| formula | symmetry | theory | result |
|---|---|---|---|
| Sr$_{2}$CoCu | R3m, #160 | optB88-vdW | cell volume (hexagonal axes, Z = 3) 338.3 Å³ |
| TaNbN | P1 | PET-MAD-S 1.6 (machine-learned potential) | unit cell volume (9 atoms) 120.7 Å³ |
| alpha-Y | - | PET-OMat-S (machine-learned potential) | volume of the conventional unit cell (2 atoms) 65.71 Å³; volume per atom 32.85 Å³ |
| Lu$_{2}$NiIn$_{2}$Sn$_{4}$ | Cmmm, #65 | r2SCAN | unit cell volume (Z = 2) 418.0 Å³; volume per atom 23.22 Å³ |